{"formula": "Sn₂CuPd₂Au", "sg": "P3m1", "xc": "PET-OMat-S (machine-learned potential)", "unit cell volume [Å³]": 105.6, "number of atoms in the cell": 6}
{"formula": "RuTbCa₂O₆", "sg": "P2₁/c", "xc": "DFT (r2SCAN)", "unit cell volume [Å³]": 256.2, "number of atoms in the cell": 20}
{"formula": "ThPbN₂", "sg": "R3̄m", "xc": "r²SCAN+rVV10", "unit cell volume (hexagonal axes) [Å³]": 218.3, "number of atoms in the cell": 12}
{"formula": "TaNSe", "sg": "Pmmn", "xc": "r²SCAN+rVV10", "unit cell volume (6 atoms) [Å³]": 111.7, "volume per atom [Å³]": 18.61}
{"formula": "NiCo₃", "sg": "P6̄m2", "xc": "DFT (PBEsol)", "unit cell volume [Å³]": 41.79, "number of atoms in the cell": 4}
{"formula": "GaZnMg₂Ba", "sg": "I4mm", "xc": "PET-MAD-S 1.6 (machine-learned potential)", "unit cell volume (10 atoms) [Å³]": 258.8}
{"formula": "VInLi₂Na₂O₆", "sg": "Cm", "xc": "PET-OMAD-S+D3(BJ) (machine-learned potential)", "unit cell volume (24 atoms) [Å³]": 330.2, "volume per atom [Å³]": 13.76}
{"formula": "YPd5Te", "sg": "P4/mmm", "xc": "MACE-MPA-0 (machine-learned potential)", "unit cell volume [Å³]": 131.0, "number of formula units Z": 1}
{"formula": "InAlGa₂Y₂N₆", "sg": "P1", "xc": "r²SCAN+D3(BJ)-ATM", "unit cell volume (12 atoms) [Å³]": 163.8, "volume per atom [Å³]": 13.65}
{"formula": "Ni₂CuTe₂", "sg": "Pmm2", "xc": "r²SCAN+rVV10", "unit cell volume [Å³]": 87.00, "number of formula units Z": 1, "volume per atom [Å³]": 17.40}
{"formula": "Ga₆P₃As₂Sb", "sg": "P4̄m2", "xc": "GFN1-xTB (tight binding)", "unit cell volume [Å³]": 287.1, "number of atoms in the cell": 12}
{"formula": "CsAgO2", "sg": "Cmcm", "xc": "DFT (r2SCAN)", "unit cell volume (16 atoms) [Å³]": 389.6, "volume per atom [Å³]": 24.35}
{"formula": "RhIr2", "sg": "Immm", "xc": "hybrid DFT (HSE06)", "unit cell volume (6 atoms) [Å³]": 82.74, "volume per atom [Å³]": 13.79}
{"formula": "Ti3ZrC4", "sg": "P-6m2", "xc": "rVV10", "unit cell volume [Å³]": 88.55, "number of formula units Z": 1}
{"formula": "KRb₂CsI₄", "sg": "P2/m", "xc": "r²SCAN+rVV10", "unit cell volume [Å³]": 395.0, "number of formula units Z": 1}
{"formula": "NaAsS₂", "sg": "C2/c", "xc": "DFT (r2SCAN)", "unit cell volume [Å³]": 359.2, "number of formula units Z": 4, "volume per atom [Å³]": 22.45}